* Sc2O2Se (I4/mmm): RPBE computed E_gap 1.18 eV
* K3SbSe3S (R3c): r²SCAN V/N 32.0 Å³/atom
* RuCuAl4 (I422): PET-OMAD-S (machine-learned potential) lowest q = 0 optical phonon frequency ν_opt (minus sign if imaginary) 142.4 1/cm
* MgZnTe2 (P3m1): PET-OMat-S (machine-learned potential) lowest q = 0 optical phonon frequency ν_opt (minus sign if imaginary) 37.12 1/cm, direction-averaged lattice contribution to the thermal conductivity at 300 K 7.627 W/mK, κL perpendicular to c at 300 K 7.660 W/mK, phonon thermal conductivity along the c-axis at 300 K 7.561 W/mK, orientation-averaged phonon thermal conductivity at 300 K for isotopically pure material 7.884 W/mK
* In3Al2BN6 (P31m), +1% uniaxial strain along [0001], other dimensions held: GGA-PBE (remark: doubtful) static dielectric constant κ 14.3
* Pt/Ru(0001) at +1.5% strain, 300 °C, 10000 Pa: RPBE minimum energy change for swapping with a second-layer atom 0.85 eV, Ea(O + H) 0.82 eV, barrier height for OH + H 0.32 eV
* RbSbF6 (P1): GGA-PBE theoretical density 1.86 g cm⁻³, E_coh 3.81 eV/atom
* LiSbSi2O6 (C2/c): r²SCAN theoretical density 3.67 g cm⁻³, ΔE vs. competing phases 25 meV/atom, E_coh 5.56 eV/atom